Simulation summary

According to r2SCAN+U, Mg5VO6 in No. 12 has an energy separation to the next valence band of the same spin of 0.00 eV.
At the r2SCAN+U level, Ba2CrSbO6 in No. 225 shows an energy separation to the next valence band of the same spin of 0.22 eV.
According to r2SCAN+U, Tl2V5O13 in I4mm has an energy separation to the next valence band of the same spin of 1.78 eV.
According to r²SCAN, Sr2MnS2F2 in No. 115 has an energy separation to the next valence band of the same spin of 0.04 eV.
According to r2SCAN+U, Rb3UCl6 in No. 14 has an energy separation to the next valence band of the same spin of 0.00 eV.
According to r2SCAN+U, Fr2CeAgCl6 in No. 225 has an energy separation to the next valence band of the same spin of 1.04 eV and a separation of the valence-band edges of the two spin channels of 1.01 eV.
According to r2SCAN+rVV10, Cs2KNpCl6 in No. 166 has an energy separation to the next valence band of the same spin of 0.13 eV.
At the r2SCAN+rVV10 level, KCrP2Se4S3 in No. 5 shows an energy separation to the next valence band of the same spin of 0.00 eV.
According to r2SCAN+U, NaFeP2O8 in No. 2 has an energy separation to the next valence band of the same spin of 0.06 eV.
According to r2SCAN+U, La2CoHfO6 in No. 14 has an energy separation to the next valence band of the same spin of 0.00 eV.
At the r2SCAN+U+rVV10 level, Ti2I3Cl3 in Amm2 shows an energy separation to the next valence band of the same spin of 0.00 eV.
At the r2SCAN+rVV10 level, KYPdCl6 in No. 149 shows an energy separation to the next valence band of the same spin of 0.00 eV.